Task: estimate the r2SCAN+D4 result for AlAsSe3 (C2/m).
Answer: conventional cell volume 573.6 Å³, number of formula units Z 4 and volume per atom 28.68 Å³

Task: estimate the SevenNet-l3i5 (machine-learned potential) result for Sr2HfNbO6 (P4/mmm).
Answer: unit-cell volume 139.6 Å³ and number of atoms in the cell 10

Task: estimate the r2SCAN+SOC result for Sc<sub>2</sub>CuAl<sub>3</sub> (Cm).
Answer: volume of the conventional unit cell (12 atoms) 211.4 Å³ and volume per atom 17.62 Å³

Task: estimate the PET-OMat-S (machine-learned potential) result for TlAlPAs (Cc).
Answer: cell volume V (16 atoms) 410.3 Å³

Task: estimate the r2SCAN+rVV10 result for MgPdO<sub>3</sub> (R3c).
Answer: conventional cell volume (hexagonal axes) 307.2 Å³ and number of atoms in the cell 30

Task: estimate the PET-OMAD-S (machine-learned potential) result for TaNbW<sub>2</sub>O<sub>8</sub> (Cmm2).
Answer: volume of the conventional unit cell 274.0 Å³, number of formula units Z 2 and volume per atom 11.42 Å³

Q: What does r2SCAN meta-GGA give for HfZrIrCo (F-43m) (remark: not the ground state)?
A: The unit cell volume (16 atoms) is 273.5 Å³ and the volume per atom is 17.09 Å³.

Task: estimate the r2SCAN meta-GGA result for CaAsO2I (Cmcm).
Answer: volume of the conventional unit cell 381.6 Å³ and number of atoms in the cell 20

Q: What does HSE06 hybrid DFT give for Y<sub>4</sub>BiP<sub>2</sub>Se (P2/m)?
A: The unit-cell volume (8 atoms) is 199.8 Å³ and the volume per atom is 24.98 Å³.

Q: What does SevenNet-0 (machine-learned potential) give for BeFeCoSi (F-43m)?
A: The volume of the conventional unit cell is 155.6 Å³, the number of atoms in the cell is 16 and the volume per atom is 9.726 Å³.

Task: estimate the DFT (PBE) result for L21 LuAu<sub>2</sub>In.
Answer: cell volume V 333.2 Å³ and number of formula units Z 4

Q: What does r2SCAN meta-GGA give for CaAg<sub>2</sub>SnSe<sub>4</sub> (I-4)?
A: The volume of the conventional unit cell (16 atoms) is 473.3 Å³ and the volume per atom is 29.58 Å³.

Q: What does r2SCAN meta-GGA give for Pr<sub>3</sub>O<sub>4</sub>Br (Cmcm)?
A: The volume of the conventional unit cell is 648.0 Å³ and the number of formula units Z is 4.

Q: What does HSE06 hybrid DFT give for Cs<sub>2</sub>Ag<sub>2</sub>TiS<sub>4</sub> (C222)?
A: The conventional cell volume is 520.3 Å³ and the number of formula units Z is 2.

Q: What does r2SCAN meta-GGA give for Ga<sub>2</sub>S<sub>3</sub> (R-3)?
A: The unit-cell volume (hexagonal axes, Z = 6) is 562.3 Å³.

Q: What does r2SCAN meta-GGA give for Sr<sub>4</sub>Ca<sub>3</sub>Au<sub>2</sub> (C2/m)?
A: The cell volume V is 717.8 Å³ and the number of formula units Z is 2.